Hf2Si (I4/mcm) | r2SCAN | percent change of axes for 1 percent of volume (a): 0.33 | percent change of axes for 1 percent of volume (c): 0.34
Ti₃Sn (Cmcm, No. 63) | r2SCAN | percent change of axes for 1 percent of volume (a): 0.32 | percent change of axes for 1 percent of volume (b): 0.37 | percent change of axes for 1 percent of volume (c): 0.31